DFT results

Compound & Space group & Case & Functional & Remark & Result \\
\hline
LiAgMnI4 & I-4 & - & r²SCAN+U+rVV10 & - & formation energy per atom -0.80 eV per atom \\
cesium hexabromotantalate(V) & F$\bar{4}$3m & - & r²SCAN+rVV10 & - & mean atoms-in-molecules (AIM) basin volume for Cs 36.1 Å^3; mean atoms-in-molecules (AIM) basin volume for Ta 12.1 Å^3; mean atoms-in-molecules (AIM) basin volume for Br 37.5 Å^3 \\
Ta$_{2}$Fe$_{3}$Ni & R$\bar{3}$m & - & HSE06 & doubtful & formation energy per atom 0.02 eV per atom \\
FeAuF$_{6}$ & R$\bar{3}$ & -1.6% isotropic strain within the (10$\bar{1}$0) plane & r²SCAN & - & max. atomic spin moment m$_{s}$ 3.995 μB; energy difference ΔE with respect to the unstrained lattice 1.348 meV/atom; mean in-plane stress σ$_{∥}$ (positive = tensile) -0.967 GPa \\
LaYO$_{2}$(O$_{2}$) & Cm & - & HSE06 & - & computed minimum direct band gap 5.59 eV \\
BaSr$_{4}$Al$_{5}$Sn & P$\bar{6}$m2 & 119Sn Mössbauer resonance & r²SCAN & - & tin isomer shift referenced to SnO$_{2}$ or CaSnO$_{3}$ 2.02 mm/s; quadrupole splitting ΔE$_{Q}$ of Sn -0.46 mm/s; EFG tensor eigenvalue V$_{zz}$ for Sn 5.54 ×10²¹ V/m²; EFG asymmetry parameter η at the Sn site 0.00 \\
orthorhombic PdSi(101)/cubic ZnS(110) interface, coincidence cell 2 & - & - & r²SCAN+rVV10 with HSE06 band edges & this method failed a lab check: a barrier's change between two metals on one substrate & E$_{c}$ − E$_{F}$ at the interface 1.73 eV; E$_{F}$ − E$_{v}$ at the interface 1.67 eV \\
lutetium nickel borocarbide & I4/mmm & - & r²SCAN & - & resistivity temperature coefficient α at 300 K 0.41 % per K; specific electrical resistance at 77 K 5.3 micro-ohm cm; 8 nm wire resistivity at 300 K along the best of three axes 51 micro-ohm cm; current-weighted electron mean free path at 300 K 3.0 nm; τ$_{Drude}$ (300 K) 5.1 fs; electronic thermal conductivity from the Wiedemann–Franz law at 300 K 18 W/m·K \\
Sc2CoSnO6 & R3 & S substituting for O (site 1 of 2), 1 in 24 & r²SCAN & - & M$_{tot}$ per cell 12 μB; max. atomic spin moment m$_{s}$ 2.637 μB \\
Ti$_{4}$RhIr$_{3}$ & I4/mmm & - & r²SCAN & - & second-order elastic constant C$_{11}$ 328 GPa; second-order elastic constant C$_{12}$ 203 GPa; second-order elastic constant C$_{13}$ 178 GPa; second-order elastic constant C$_{33}$ 341 GPa; second-order elastic constant C$_{44}$ 74.0 GPa; second-order elastic constant C$_{66}$ 122 GPa \\
Fe2NiSi & F-43m & (110) surface, ending in Fe2NiSi over Fe2NiSi & r²SCAN & - & shift of the outer Fe atoms toward the vacuum, relative to the slab midplane 0.02 Å; shift of the outer Ni atoms toward the vacuum, relative to the slab midplane -0.10 Å; shift of the outer Si atoms toward the vacuum, relative to the slab midplane -0.02 Å \\
Ca$_{4}$Te$_{3}$I$_{2}$ & C2/m & - & r²SCAN+rVV10 shifted to the HSE06 gap & - & absorption threshold for vertical transitions at α = 1 μm⁻¹ 3.41 eV; computed blueshift of the absorption onset from the bandgap 0.56 eV; absorption threshold for vertical transitions at α = 10 μm⁻¹ 3.68 eV; linear absorption coefficient (direct transitions, 589 nm) 0.00 per μm; ideal solar cell efficiency for a 0.5 μm thick absorber with direct absorption only 1.7 % \\